Rb2TaF4 (Fmmm) by PBEsol → conventional cell volume (28 atoms) 520.7 Å³
LaInHgS3 (Cmcm) by r2SCAN → unit-cell volume 681.1 Å³, number of atoms in the cell 24